Calculated properties

r2SCAN+rVV10, harmonic, at constant volume gives HgMgTeSe (R3m) a harmonic heat capacity at 298 K by r2SCAN of 95.6 J/(mol K).
r2SCAN+rVV10 gives LaMnSb2 (lanthanum manganese antimonide) (P4/nmm) an energy above hull of 16 meV/atom, a cohesive energy of 4.18 eV/atom, a states at Fermi level of 0.24 per eV per atom, an unenhanced Sommerfeld coefficient of 2.24 mJ/(mol K²), a density of 6.89 g/cm³ and a formation energy with spin-orbit coupling of -0.865 eV/atom.
r2SCAN+rVV10 gives K2AsH (Cmcm) an isochoric heat capacity (50 K) of 41.2 J/(mol K), an isochoric heat capacity (100 K) of 65.2 J/(mol K), an isochoric heat capacity (200 K) of 80.4 J/(mol K), an isochoric heat capacity (298 K) of 85.6 J/(mol K), an isochoric heat capacity (600 K) of 91.6 J/(mol K) and an isochoric heat capacity (1000 K) of 95.2 J/(mol K).
r2SCAN gives Ba2Ni5Ge4 (barium nickel germanide) (C2/m) an energy above hull of 2 meV/atom, a cohesive energy of 4.37 eV/atom, a states at Fermi level of 0.60 per eV per atom, an unenhanced Sommerfeld coefficient of 15.5 mJ/(mol K²) and a density of 6.78 g/cm³.